Computed values

1. Y₂MgCu₃Ge₄ (P4̄m2): r2SCAN lightness (L*) 77, a* coordinate in CIELAB color space 1, yellowness (b*) 2, metric chroma C*ab 2
2. Au₂SeS (Cm), at 300 K: r2SCAN+rVV10 median mean free path of heat-carrying phonons 40 nm, median heat-carrier speed 1.5 km/s, median relaxation time of heat-carrying phonons 30 ps
3. C₁₆H₁₂F₃NO₄ (P1̄): r2SCAN+rVV10 2p-projected electron count per N site in the occupied bands 3.4, band center ε_2p − E_VBM of occupied N states -6.93 eV, 2p-projected electron count per F site in the occupied bands 5.1, band center ε_2p − E_VBM of occupied F states -6.20 eV
4. Ti₀.₆Pr₀.₄O₁.₈/GaN heterojunction: r2SCAN with hybrid band edges (remark: a learned potential made the glass; 4f levels left out) valence-edge offset (barrier for holes) 0.831 eV
5. Sr₂LaSbO₆ (R3̄): r2SCAN shifted to the HSE06 gap n(E ⊥ c) at 589 nm 1.93, refractive index along the c axis at 589 nm 1.89
6. calcium indate (CaIn₂O₄) (Cmcm): r2SCAN (remark: without LO-TO splitting) ω_max(Γ) 633 cm-1
7. Ag₃Hg₂In₃Te₈ (P4̄), (110) facet, Ag₂In₂Te₄-terminated, with AgHg₂InTe₄ beneath, from the bulk band edges: HSE06 surface electron affinity (EA) 4.65 eV
8. Ba₃MnS₅ (I4/mcm): r2SCAN+rVV10 per-axis rms displacement of Ba atoms from equilibrium at 298 K 0.111 Å, per-axis rms displacement of Mn atoms from equilibrium at 298 K 0.098 Å, per-axis rms displacement of S atoms from equilibrium at 298 K 0.125 Å
9. YB12 (Fm-3m), (110) surface, another cut: r2SCAN surface formation energy 2.97 J m-2
10. Li₂TiO₂ (P3m1): r2SCAN cell volume per atom 11.1 Å³ per atom
11. La₂In₂Ge₂O (I4/mmm), on the lattice of La2Y2Ge2O: PBEsol average nearest-neighbor distance 2.610 Å, mean In-site bond distance (CN = 2) 2.263 Å
12. V₂Ni₅Rh₂ (P1̄): r2SCAN 3d-projected electron count per V site in the occupied bands 3.9, EF-referenced center of mass of the occupied V 3d partial DOS -2.43 eV, 3d-projected electron count per Ni site in the occupied bands 8.8, EF-referenced center of mass of the occupied Ni 3d partial DOS -2.03 eV, 4d-projected electron count per Rh site in the occupied bands 8.3, EF-referenced center of mass of the occupied Rh 4d partial DOS -3.42 eV
13. CsMo₃I₃Cl₄ (P3̄1c): r2SCAN+U+rVV10 closest Mo–Cl contact distance 2.48 Å, closest Mo–I contact distance 2.80 Å, closest Cs–I contact distance 3.74 Å, closest Cs–Cl contact distance 3.96 Å
14. rhombohedral Ga₂O₃(011̄2)/LiZnN(110) interface: r2SCAN+rVV10 with HSE06 band edges valence-band offset (Ga₂O₃ minus LiZnN) -2.38 eV, conduction-band offset (Ga₂O₃ minus LiZnN) 0.36 eV
15. Nb₅W₂ (R3̄m): TM cell volume per atom 17.2 Å³ per atom
16. Cs₃BaPb₂F₉ (P3̄m1): r2SCAN cell volume per atom 23.8 Å³ per atom
17. Bi₂₅FeO₄₀ (P23), (100) facet: r2SCAN+U surface formation energy 0.58 J m-2
18. MnNi₅As (P4/mmm): r2SCAN worst-axis ρ0λ 13.0 ×10⁻¹⁶ Ω m², degree of spin polarization of the current 55 %
19. ZnPb2SnS4 (C2/m): PBEsol mean Zn-site bond distance (CN = 6) 2.609 Å
20. Ba6Te2Se3S (C2/m): r2SCAN+rVV10 single-crystal elastic constant C46 -5.4 GPa
21. Ti₁₀VSb₅ (I422): r2SCAN density of electronic states at εF 0.80 per eV per atom
22. YAlO3 (R-3c), -1.2% biaxial strain in the (0001) plane: PBEsol strain energy Es 4.868 meV/atom, mean biaxial stress (tension positive) -6.216 GPa
23. C₄H₆N₁₁NaO₂ (C2/c): r2SCAN+rVV10 hole effective mass along c 2.3 mₑ, hole effective mass perpendicular to the bc plane 2.7 mₑ, effective mass of holes in the b direction 8.1 mₑ
24. CaCl2-type platinum dioxide, (010) facet, O-terminated, with Pt beneath: r2SCAN calculated Eg(surface) 0.00 eV